* Sn$_{4}$GeS$_{4}$Se$_{6}$ [Cm], isolated sheet, 1 ML: r2SCAN+D3(BJ)-ATM E$_{vac}$ − E$_{CBM}$ 5.42 eV
* Mg2Ag3Zn4 [C2/m]: r2SCAN ε$_{2}$ at 0.5 eV excluding the intraband (Drude) term 83, ε$_{2}$ at 0.75 eV excluding the intraband (Drude) term 40, ε$_{2}$ at 1 eV excluding the intraband (Drude) term 32, ε$_{2}$ at 1.25 eV excluding the intraband (Drude) term 34, ε$_{2}$ at 1.5 eV excluding the intraband (Drude) term 28, ε$_{2}$ at 2 eV excluding the intraband (Drude) term 20
* Pt$_{2}$CrAl [P4/mmm]: r2SCAN+SOC orbital contribution to the Cr magnetic moment with spins oriented along the c axis 0.044 Bohr magnetons
* HfWSi$_{2}$C$_{4}$ [P3m1]: PBEsol lowest optical-branch frequency at the BZ center (negative for an imaginary mode) 50.37 cm⁻¹
* NiGaS$_{2}$ [I2$_{1}$2$_{1}$2$_{1}$], T = 600 K: r2SCAN median mean free path Λ of thermal energy carriers 13 nm, thermal-conductivity-weighted median phonon group velocity 2.6 km/s, median τ of heat-carrying phonons 4.6 ps
* NbRuCo2 [P4/mmm]: PBEsol (remark: without LO-TO splitting) highest-frequency Γ mode without LO–TO splitting 239 cm⁻¹
* Fm-3m ThSe(100) on Fd-3m ZrW2(100): r2SCAN+rVV10 ideal work of separation 2.63 J/m², minimum distance across the interface d$_{min}$ 2.48 Å, ΔΦ (ThSe relative to ZrW$_{2}$) -1.50 eV
* WSi$_{2}$N$_{4}$ monolayer/In(101): r2SCAN+rVV10 with HSE06 band edges (remark: this method failed a lab check: a barrier's change between two contacts, against spectra) barrier height Φ$_{Bn}$ 0.772 eV, barrier height Φ$_{Bp}$ 1.92 eV
* Fe3SnTe2 [P63/mmc]: rVV10 density ρ 6.949 g/cm3, average nearest-neighbor distance ⟨d$_{NN}$⟩ 2.532 Å, length of lattice vector a 4.284 Å, unit-cell edge length c 16.28 Å, mean distance between the tin site and the 3 closest atoms 2.474 Å
* MgP2 [P43212], at 600 K: r2SCAN κ$_{L}$ ∥ a (within one 100 nm grain) 3.4 W/m·K, lattice thermal conductivity κ$_{L}$ of an individual 100 nm crystallite along the b axis 3.4 W/m·K, lattice contribution to the thermal conductivity along c within one grain of size 100 nm 2.1 W/m·K
* SrNiF$_{6}$ [R$\bar{3}$m]: r2SCAN+U (remark: has imaginary modes; without LO-TO splitting) highest-frequency Γ mode without LO–TO splitting 637 cm⁻¹
* HfTi$_{2}$As [Cmcm]: r2SCAN Hf-site V$_{zz}$ -13.4 ×10²¹ V/m², Hf quadrupolar asymmetry parameter η$_{Q}$ 0.92, modulus of the hafnium nuclear quadrupole coupling e²Qq/h 1090 MHz, highest Hf NQR frequency 212 MHz, Ti-site V$_{zz}$ -1.85 ×10²¹ V/m², Ti quadrupolar asymmetry parameter η$_{Q}$ 0.59
* SrCa$_{3}$O$_{4}$ [Pm$\bar{3}$m], substitutional Fe impurity at the Ca site, at the chemical potential limit most favorable to the defect: r2SCAN with HSE06 band edges energy of formation for net charge 0 with the electron chemical potential at the VBM 1.51 eV, energy of formation for net charge -1 with the electron chemical potential at the VBM 5.59 eV
* Ba$_{2}$Hf$_{3}$O$_{8}$ [C2/m], substitutional K impurity at the Ba site: r2SCAN with HSE06 band edges ε(0/-) − E$_{v}$ 1.17 eV, E$_{c}$ − ε(0/-) 4.53 eV
* C$_{24}$H$_{24}$MnN$_{2}$O$_{8}$ [P$\bar{1}$]: r2SCAN+rVV10 shifted to the HSE06 gap refractive index at 589 nm in a direction 7° from the b axis 1.53, index of refraction at 589 nm along a principal axis tilted 22° from a 1.88, refractive index at 589 nm at 22° to the c axis 2.11
* MgSc2Fe [P4/mmm], -2% biaxial strain in the (001) plane: PBEsol+DMFT largest lasting magnetic moment of any d shell in the paramagnetic regime 0.145 Bohr magnetons, largest equal-time local magnetic moment of any d shell 1.649 Bohr magnetons, quasiparticle mass renormalisation 1.122
* VMn2Ir [Fm-3m]: r2SCAN+SOC spin-only saturation magnetization μ₀M_s 0.88 T
* LaGa$_{2}$Al$_{2}$ [I4/mmm]: r2SCAN plasma frequency ω$_{p}$ 5.21 eV, RMS Fermi velocity 6.97 ×10⁵ m/s, bulk resistivity × electron mean free path 13.3 ×10⁻¹⁶ Ω m², lowest free-carrier plasma energy 4.76 eV, highest plasma frequency ω$_{p}$ in any direction 6.02 eV, resistivity–mean free path product along the best axis 10.0 ×10⁻¹⁶ Ω m²
* La$_{2}$MgIn$_{3}$ [Fmmm]: r2SCAN ħω_p (intraband, unscreened) 2.62 eV, minimum unscreened ħω_p over polarizations 2.35 eV, lowest plasmon energy 11.55 eV, −ε$_{1}$/ε$_{2}$ at 633 nm 0.21, solar absorptance of an opaque sample 45 %, visible transmittance T$_{vis}$ at a film thickness of 10 nm 26 %
* Ca$_{2}$ScMgO [P4/mmm]: r2SCAN width of the hyperbolic frequency range 0.00 eV, avg. Im ε$_{inter}$ for λ from 800 to 2500 nm 21
* CrTaF6 [Fm-3m]: PBEsol lowest optical-branch frequency at the BZ center (negative for an imaginary mode) -47.53 cm⁻¹
* CaMg$_{6}$ZnO$_{8}$ [P4/mmm]: r2SCAN Ca-site V$_{zz}$ 3.63 ×10²¹ V/m², Ca quadrupolar asymmetry parameter η$_{Q}$ 0.00, modulus of the calcium nuclear quadrupole coupling e²Qq/h 3.58 MHz, highest Ca NQR frequency 0.767 MHz, Zn-site V$_{zz}$ -0.187 ×10²¹ V/m², Zn quadrupolar asymmetry parameter η$_{Q}$ 0.00
* Mg$_{12}$AuIn$_{3}$ [P4/mmm]: r2SCAN spectral position of the reflectivity minimum 480 nm, reflectance at the dip minimum 79 %
* Mg$_{2}$Ge$_{3}$O$_{8}$ [C2/m], native O interstitial, at the chemical potential limit most favorable to the defect: r2SCAN with HSE06 band edges formation energy ΔE$_{f}$ with the Fermi level at the center of the bandgap 3.25 eV